When CuAg5 in P4/mmm is calculated with DFT-LDA (remark: doubtful: it includes the strain energy of another functional's geometry), the energy of formation is 0.04 eV/atom.

When In5La4Sr in P4/mmm is calculated with r²SCAN, the energy of formation is -0.61 eV/atom.

When CGe8Si3 in P3m1 is calculated with DFT-LDA, the energy of formation is 0.26 eV/atom.

When YRb3Br6 in R-3 is calculated with r²SCAN, the energy of formation is -2.20 eV/atom.

When Bi2SbTe in R-3m is calculated with r2SCAN+rVV10, the energy of formation is -0.04 eV/atom.

We ran r²SCAN on NbBa2Li3N4 in C2/c and found that its energy of formation is -0.99 eV/atom.

We ran r²SCAN on CdZn4O5 in P21 and found that its energy of formation is -1.54 eV/atom.

We ran HSE on Sn6AuNi in R-3 and found that its energy of formation is -0.01 eV/atom.